Simulation summary

| formula | symmetry | theory | remark | result |
|---|---|---|---|---|
| BeB4 | Pnnm | DFT (PBE) | - | magnetic moment per formula unit 0.00 μB |
| Al5MnPt6 | No. 12 | r2SCAN meta-GGA | - | net magnetic moment 0.00 μB per formula unit |
| GeNb6Ta2 | No. 148 | r2SCAN meta-GGA | - | magnetic moment 0.00 μB per formula unit |
| Au2EuLa | No. 11 | r2SCAN meta-GGA | - | M_tot 0.00 μB per formula unit |
| BCl2Ti2 | No. 166 | rev-vdW-DF2 | - | total magnetic moment 0.00 μB per formula unit |
| SrSiN2 | Pna21 | r2SCAN meta-GGA | - | magnetic moment 0.00 μB/formula unit |
| FeMnSn4 | No. 97 | r2SCAN meta-GGA | - | net moment 0.00 μB/formula unit |
| MnS6V2 | No. 12 | rev-vdW-DF2 | - | magnetic moment 0.8 μB per formula unit |
| Mo3S8V | No. 187 | PBE+D3(BJ) | - | total magnetic moment 0.78 μB/formula unit |
| FeH3Mg | No. 221 | r2SCAN meta-GGA | - | M_tot per f.u. 1.0 Bohr magnetons |
| Co2K3N4Ta | No. 2 | r2SCAN meta-GGA | - | magnetic moment 0.00 μB per formula unit |
| beryllium diboride | No. 216 | r2SCAN meta-GGA | - | magnetic moment 0.00 μB/formula unit |
| Ca3MnN3 | Cmcm | r2SCAN meta-GGA | - | M_tot 0.00 μB per formula unit |
| F4O3V2 | No. 2 | r2SCAN+U | - | magnetic moment 0.00 μB per formula unit |
| KAgCl2 | Pmn21 | r2SCAN+rVV10 | - | net magnetic moment 0.00 μB per formula unit |
| Ag2BaBr8Ru | No. 2 | r2SCAN+rVV10 | - | total spin moment 0.00 μB/formula unit |
| PtS6Sn2 | No. 162 | HSE06+D3 | - | M_tot 0.00 μB per formula unit |
| Cu2MgSb2 | No. 115 | r2SCAN+rVV10 | - | magnetic moment 0.00 μB/formula unit |
| BiCoO5Zn | No. 14 | r2SCAN+U | - | total magnetic moment 0.00 μB per formula unit |
| GeSi3Ti4 | No. 11 | r2SCAN meta-GGA | - | magnetic moment per formula unit 0.00 μB |
| In2MoO6 | No. 136 | r2SCAN+rVV10 | - | net magnetic moment 0.00 μB/formula unit |
| Ba2GeTcO6 | Cmmm | r2SCAN+rVV10 | - | M_tot 0.00 μB per formula unit |
| MgHg4Se5 | I-4m2 | r2SCAN+rVV10 | - | M_tot 0.00 μB per formula unit |
| CoW2Cl10 | Cc | r2SCAN+U+rVV10 | - | magnetic moment 1.00 μB per formula unit |
| Cu3Ga2AlO6 | P63/mcm | r2SCAN+U | - | magnetic moment 0.00 μB/formula unit |
| potassium trimolybdate | No. 15 | r2SCAN meta-GGA | - | net magnetic moment 0.00 μB per formula unit |
| half-Heusler LiMgP | No. 216 | r2SCAN meta-GGA | - | magnetic moment per formula unit 0.00 μB |
| rock-salt thorium monocarbide | No. 225 | r2SCAN meta-GGA | - | total magnetic moment 0.00 μB/formula unit |
| MnNiTe4 | No. 10 | rVV10 | - | total spin moment 2.56 μB per formula unit |
| Ag3Fe5O10Se4Sr6 | No. 21 | r2SCAN meta-GGA | - | magnetic moment per formula unit 3.1 μB |
| Y3Fe2In | P4/mmm | TASK | another spin order may be lower | magnetic moment per formula unit 3.63 μB |
| ThCr2Si2-type LaCo2P2 | I4/mmm | DFT (PBEsol) | other calculations of this phase find no net moment | magnetic moment 0.84 μB/formula unit |